Q: What does DFT (PBEsol) give for LiSe₂ (Pa3̄, #205)?
A: The cell volume V is 245.5 Å³ and the number of formula units Z is 4.

Q: What does r2SCAN meta-GGA give for OZr₃ (P321, #150)?
A: The volume of the unit cell (36 atoms) is 649.1 Å³.

Q: What does SG4 give for HfNiPt₂ (P4/mmm, #123)?
A: The cell volume V (Z = 1) is 58.94 Å³.

Q: What does r2SCAN+rVV10 give for Hg3(BO3)Cl (R3m)?
A: The unit cell volume (hexagonal axes, 24 atoms) is 478.1 Å³ and the volume per atom is 19.92 Å³.